Calculated properties

With r²SCAN, we obtain for Y2Ru2Si2B (space group C2/m) a C11 of 192 GPa, a C12 of 92.0 GPa, a C13 of 79.2 GPa, a C22 of 254 GPa, a C23 of 81.1 GPa and a C33 of 214 GPa.